Tl2GeS3 in P-1
functional: HSEsol
volume of the conventional unit cell: 317.8 Å³
number of formula units Z: 2

VAuAg2Te4 in P-42m, No. 111
functional: PBEsol
volume of the conventional unit cell: 241.8 Å³
number of atoms in the cell: 8